Simulation summary

r²SCAN+U predicts that the cobalt gallium aluminum oxide CoGaAlO4 [P41] (T/K = 600) has an intragranular κ_lat along the a axis (grain size 100 nm) of 6.1 W/(m K), a phonon thermal conductivity in the b direction inside one 100 nm grain of 6.1 W/(m K) and an intragrain lattice thermal conductivity along c for a grain size of 100 nm of 6.4 W/(m K). DFT-r2SCAN gives the gold aluminum sulfide AuAlS2 [P63/mmc] (T/K = 600) an intragranular κ_lat along the a axis (grain size 100 nm) of 5.0 W/(m K), a phonon thermal conductivity in the b direction inside one 100 nm grain of 5.0 W/(m K) and an intragrain lattice thermal conductivity along c for a grain size of 100 nm of 6.2 W/(m K). DFT-r2SCAN gives the indium iridium oxide InIrO4 [P2/c] (T/K = 300) an intragranular κ_lat along the a axis (grain size 100 nm) of 6.7 W/(m K), a phonon thermal conductivity in the b direction inside one 100 nm grain of 6.5 W/(m K) and an intragrain lattice thermal conductivity along c for a grain size of 100 nm of 10 W/(m K). r²SCAN+rVV10 predicts that NaSnP [P63mc] (at 600 K) has an intragranular κ_lat along the a axis (grain size 100 nm) of 1.9 W/(m K), a phonon thermal conductivity in the b direction inside one 100 nm grain of 1.9 W/(m K) and an intragrain lattice thermal conductivity along c for a grain size of 100 nm of 0.61 W/(m K). r²SCAN+U gives the copper indium chromium oxide Cu2InCrO4 [P-3m1] (T/K = 300) an intragranular κ_lat along the a axis (grain size 100 nm) of 13 W/(m K), a phonon thermal conductivity in the b direction inside one 100 nm grain of 13 W/(m K) and an intragrain lattice thermal conductivity along c for a grain size of 100 nm of 15 W/(m K). DFT-r2SCAN predicts that beta-Na2S2 (T/K = 300) has an intragranular κ_lat along the a axis (grain size 100 nm) of 1.9 W/(m K), a phonon thermal conductivity in the b direction inside one 100 nm grain of 1.9 W/(m K) and an intragrain lattice thermal conductivity along c for a grain size of 100 nm of 1.1 W/(m K). r²SCAN+rVV10 gives BaSrSiS4 [P21/m] (T/K = 300) an intragranular κ_lat along the a axis (grain size 100 nm) of 0.49 W/(m K), a phonon thermal conductivity in the b direction inside one 100 nm grain of 0.68 W/(m K) and an intragrain lattice thermal conductivity along c for a grain size of 100 nm of 0.63 W/(m K). r²SCAN+U+rVV10 gives the manganese palladium oxide MnPdO4 [C2/m] (T/K = 300) an intragranular κ_lat along the a axis (grain size 100 nm) of 18 W/(m K), a phonon thermal conductivity in the b direction inside one 100 nm grain of 87 W/(m K) and an intragrain lattice thermal conductivity along c for a grain size of 100 nm of 63 W/(m K).